Calculated properties

Crystal, Symmetry, Case, experimental value, Theory, Remark, Result
Na2CdSiSeTe3, "Cm, no. 8", -, -, r2SCAN+rVV10+SOC, doubtful, m_h* (harmonic average over directions) 0.677 m_e
Ba3Ir(CN)3, P63/m, "(10-10) surface, ending in N over Ba, from the bulk band edges", -, DFT (r2SCAN), -, surface ionization energy 2.01 eV
C6H6CdCl2N4, P21/c, -, -, r2SCAN+rVV10 shifted to the HSE06 gap, -, photon energy hν at the 1 per micron onset of direct absorption 4.23 eV; computed absorption onset relative to the band gap 0.01 eV; photon energy hν at the 10 per micron onset of direct absorption 4.23 eV; α_dir(589 nm) 0.00 per μm; ideal solar conversion efficiency of a 0.5 micron thick PV cell without phonon-assisted absorption 0.0 %
Ga3BAs4, "I-42m, no. 121", H(i), -, "r2SCAN, against HSE06's band edges", -, "depth of the donor charge transition level from the CBM 1.15 eV; acceptor level above the VBM 0.44 eV; depth ΔE of the deepest defect level from the closer of E_c and E_v 0.44 eV; ΔE_form(H_i, q = +1) at the VBM 1.56 eV"
Ag4In, "Fdd2, no. 43", -, -, DFT (r2SCAN), -, C_abs/V of a small sphere in water (400–700 nm) 15 μm²/μm³; C_abs/V of a small sphere in water (700–1350 nm) 2.8 μm²/μm³
CaLa2Zn2, "P4/mbm, no. 127", -, -, DFT (r2SCAN), -, magnetic moment on the calcium atom 0.11 Bohr magnetons; magnetic moment on the lanthanum atom 0.18 Bohr magnetons
Zr3Sn, "P6_3/mmc, no. 194", -, -, DFT (PBEsol), -, lowest optical phonon frequency at Γ (imaginary shown as negative) 46.89 cm⁻¹
Na2UO4, Cmmm, -, "density 5.71 g/cm³ (orthorhombic); Na2UO4 (α, Pbam): formation enthalpy -1897.7 kJ/mol (298 K, recommended average of five determinations, solution calorimetry)", DFT (r2SCAN), -, E above hull 56 meV/atom; cohesive energy E_c 5.47 eV atom⁻¹; mass density 5.11 g cm⁻³; E_form (SOC) -2.792 eV atom⁻¹
P4/mmm CoPt(001) on Fm-3m Au(100), -, -, -, r2SCAN+rVV10, -, work of separation W_sep 3.54 J m⁻²; d_min (film–substrate) 2.55 Å; interfacial contact potential -0.589 eV
Hg2IrF6, "P4_2/mnm, no. 136", -, -, r2SCAN+rVV10, -, enthalpy of formation -1.49 eV atom⁻¹
LiHgInF6, "P4_2nm, no. 102", -, -, DFT (r2SCAN), -, effective mass of electrons 0.56 m_e
α-TiNI, -, -, -, r2SCAN+rVV10, "may be too low, without LO-TO splitting", highest phonon frequency ω_max 779 cm⁻¹
zincblende SiGe, "F-43m, no. 216", "O(i)–C(Si) center, ordered alloy phase", -, hybrid DFT (HSE06), C_Si–O_i(0) can rearrange into a lower defect, magnetic moment (q = 0) 0 Bohr magnetons
Sc6Mo7, "R-3m, no. 166", -, -, DFT (r2SCAN), -, occupation n_3d per Sc atom 1.7; centre of gravity of the occupied Sc 3d states with respect to the Fermi energy -1.13 eV; occupation n_4d per Mo atom 5.4; centre of gravity of the occupied Mo 4d states with respect to the Fermi energy -1.89 eV
C16H17N3O4, "P-1, no. 2", "V(H), Wyckoff position 2i (0.19, 0.44, 0.7)", -, r2SCAN+rVV10 with HSE06 band edges, -, 0–0 transition energy for hole capture starting from charge state -1 1.68 eV
MgPSeS2, C2/m, "Se vacancy, in the growth that favours it most", -, r2SCAN+rVV10 with HSE06 band edges, further charges may be stable, defect formation energy of the +2 charge state for E_F at the valence band edge 0.68 eV; defect formation energy of the +1 charge state for E_F at the valence band edge 0.64 eV; defect formation energy of the 0 charge state for E_F at the valence band edge 1.02 eV
antiferroelectric Pb2MgWO6, -, -, -, DFT (r2SCAN), without LO-TO splitting, ω_max(Γ) 859 cm⁻¹
Mg2InPN4, "Pmn2_1, no. 31", p-type transport, -, HSE06+SOC, -, (PF/τ)_max (300 K) 15 ×10¹⁰ W/(m K² s); (PF/τ)_max (600 K) 26 ×10¹⁰ W/(m K² s); (PF/τ)_max (900 K) 36 ×10¹⁰ W/(m K² s)
MgNiF4, "Cmmm, no. 65", -, -, hybrid DFT (HSE06), -, computed band gap E_g 6.36 eV
Ca2PtB10, Pbam, -, -, DFT (r2SCAN), -, ε_1 at 633 nm 14; ε_2 at 633 nm 13
BaZrO3(100) (Pm-3m)/BaZrN2(001) (P4/nmm) interface, -, -, -, r2SCAN+rVV10, -, work of separation W_sep 2.92 J m⁻²; d_min (film–substrate) 2.21 Å; interfacial dipole shift 2.08 eV
K2NaRhH6, "P-3m1, no. 164", "neutral V(H), 30 atoms per supercell", -, DFT (r2SCAN), -, computed widest band gap in the vicinity of the Fermi level 1.241 eV; computed HOMO-LUMO gap 1.032 eV
WInOI4, "C2/m, no. 12", -, -, r2SCAN+rVV10, "doubtful: the average over energy may be far from the value at the Fermi level itself, and can even change the other way", density of states within about 0.2 eV of the Fermi energy 0.514 states/eV per atom
Li2CrCl4, "C2/m, no. 12", -, -, r2SCAN+U, -, "square root of the a-axis mean-square displacement of Li at 298 K 0.224 Å; Li rms displacement from equilibrium along b, ⟨u_b²⟩^(1/2), at 298 K 0.166 Å; r.m.s. amplitude of thermal vibration of Li along the c-axis at T = 298 K 0.217 Å; square root of the a-axis mean-square displacement of Cr at 298 K 0.135 Å; Cr rms displacement from equilibrium along b, ⟨u_b²⟩^(1/2), at 298 K 0.109 Å; r.m.s. amplitude of thermal vibration of Cr along the c-axis at T = 298 K 0.125 Å"